Calculations on Pu3NaK2O12 (R-3m) with r2SCAN meta-GGA yield a size of the spin moment per plutonium atom with spin-orbit interaction included of 0.95 μ_B and a total ms (with SOC) of 0.97 μB per formula unit. Calculations on Au2V (Cmcm) (uniaxially strained by -4.5% along [100]) with BEEF-vdW yield a net magnetization of 0.00 Bohr magnetons per atom. Calculations on conduction-band electrons in In2ZnSeS3 (P2/m) with r²SCAN + SOC yield a maximum S²σ/τ at 300 K of 7.6 ×10¹⁰ W/(m K² s), a maximum S²σ/τ at 600 K of 23 ×10¹⁰ W/(m K² s) and a maximum S²σ/τ at 900 K of 40 ×10¹⁰ W/(m K² s). With G0W0 from r²SCAN, we obtain for KLa2SbTe2 (P-3m1) (start: r²SCAN) a minimum direct band gap Eg (G0W0 on r2SCAN) of 1.85 eV and an energy difference between the lowest direct and fundamental quasiparticle gaps (G₀W₀, r²SCAN starting point) of 0.71 eV. With HSE06 hybrid DFT, we obtain for Ti2PdSb3 (P-4m2) a lowest ω_opt(Γ) (< 0 if imaginary) of 51.47 cm⁻¹. Calculations on Bi6Se4S2Te3 (P-1) with HSE06+D3 yield a mean atomic volume of 30.4 A^3/atom. With HSE06 hybrid DFT, we obtain for Al4Ga3P6As (R3m) a theoretical electronic band gap of 1.80 eV. Calculations on Mn2Rh3In (Cmmm) with r2SCAN meta-GGA yield a C11 of 290 GPa, a C12 of 85.7 GPa, a C13 of 141 GPa, a C22 of 290 GPa, a C23 of 136 GPa and a C33 of 249 GPa. Calculations on SnFeZnO4 (Imma) with r²SCAN+U yield a net magnetization of 0.00 Bohr magnetons per atom. Calculations on ZrBa3F10 (Cmcm) with r2SCAN meta-GGA yield a mean atomic volume of 15.9 A^3/atom. Calculations on Zn2CdMg2Se5 (Imm2) with DFT (PBEsol) yield a B0 of 55 GPa. Calculations on Mn2YbGe2 (I4/mmm) with r2SCAN meta-GGA yield a ρλ along the worst axis of 42.7 ×10⁻¹⁶ Ω m². Calculations on Al2CaTe4 (P4/nbm) ((001) plane strained biaxially by +1%) with SevenNet-l3i5 (machine-learned potential) yield an E(ε) − E(0) of 0.949 meV per atom and a mean biaxial stress (tension positive) of 0.464 GPa. With r²SCAN with HSE06 band edges, we obtain for a Bi vacancy in Mo4BiCs5O16 (C2/c) (remark: further charges may be stable) a zero-phonon line for electron capture in charge state -2 of 2.89 eV, a Franck–Condon shift for electron capture at charge -2 of 0.82 eV, a mean phonon energy Eph for capture of an electron by the -2 charge state of 68 meV, a classical ΔEb for nonradiative electron capture at charge -2 of 1.32 eV, an emission peak energy for radiative electron capture in charge state -2 of 2.07 eV and a luminescence band width at 300 K for capture of an electron by the defect with charge -2 of 0.60 eV. Calculations on the (001) surface of PbAl2TiO6 (C2/c) (11.1 Å film) with DFT (PBEsol) yield a surface IP of 6.16 eV. Calculations on AlGa2P2As (Cm) (uniaxially strained by +1.6% along [100]) with HSE06 hybrid DFT yield a theoretical direct gap Eg,dir of 2.132 eV.